First-principles data

Q: What does r2SCAN+rVV10 give for C11H14BCoF4 (Cc)?
A: The unit cell volume is 1084 Å³, the number of formula units Z is 4 and the volume per atom is 8.740 Å³.

Task: estimate the PBE result for Li4Sc5Pd4 (I4/mmm).
Answer: unit cell volume 500.2 Å³ and number of formula units Z 2

Q: What does r2SCANh give for KBaYCl6 (P-6)?
A: The unit cell volume is 230.8 Å³, the number of formula units Z is 1 and the volume per atom is 25.65 Å³.

Task: estimate the AM05 result for Cs2MgH4 (I4/mmm).
Answer: unit cell volume (14 atoms) 276.3 Å³

Q: What does r2SCAN+rVV10 give for HgCl2 (mercury(II) chloride) (Pnma)?
A: The unit cell volume (12 atoms) is 316.4 Å³ and the volume per atom is 26.37 Å³.

Q: What does rev-vdW-DF2 give for CClF3 (CFC-13) (Cmc2_1)?
A: The unit cell volume is 330.2 Å³ and the number of atoms in the cell is 20.

Q: What does r2SCAN+U give for GaCrVO4 (Imma)?
A: The unit cell volume is 290.1 Å³, the number of formula units Z is 4 and the volume per atom is 10.36 Å³.

Q: What does HSE06 give for CdZrSi2O7 (C2)?
A: The unit cell volume is 271.9 Å³, the number of formula units Z is 2 and the volume per atom is 12.36 Å³.